Computed values

[r²SCAN+U+rVV10] Cl8Cu2KTi (P-1): total magnetic moment per atom = 0.00 μB per atom
[DFT-r2SCAN] Co6Ga (R-3): total magnetic moment per atom = 1.47 μB per atom
[DFT-r2SCAN] F6FeMgSn(1 0 0) slab (C2), 5.3 Å thick film: total magnetic moment per atom = 0.44 μB per atom
[DFT-r2SCAN] CuF6Rh (R-3): total magnetic moment per atom = 0.25 μB per atom
[r²SCAN+rVV10] GeHgLiNaSe4 (I-4): total magnetic moment per atom = 0.00 μB per atom
[r²SCAN+rVV10] europium oxyiodide (P4/nmm): total magnetic moment per atom = 2.00 μB per atom
[PBEsol+SOC] InMn2Pd4Sn (R-3m), collinear AFM, moments changing sign from one (0001) plane to the next: total magnetic moment per atom = 0.00 μB per atom
[DFT-r2SCAN] CoCr2Sc (F-43m): total magnetic moment per atom = 0.05 μB per atom
[DFT-PBEsol] Co2GaZr (Fm-3m), keeping the ZrPd2Ga lattice: total magnetic moment per atom = 0.26 μB per atom
[DFT-PBEsol] HfTi (Pm-3m): total magnetic moment per atom = 0.00 μB per atom
[DFT-r2SCAN] Os2Y (Fd-3m): total magnetic moment per atom = 0.00 μB per atom
[DFT-HSE06] Mn3NP (Cmcm), collinear AFM, moments changing sign from one (100) plane to the next: total magnetic moment per atom = 0.00 μB per atom